First-principles data

* cubic perovskite MgCsH$_{3}$, carriers: holes: a model fitted to full electron-phonon transport (PBEsol, on bands fitted to HSE06's) maximum p-type power factor (direction-averaged, from a model fitted to full matrix elements) 33 μW/(cm K²)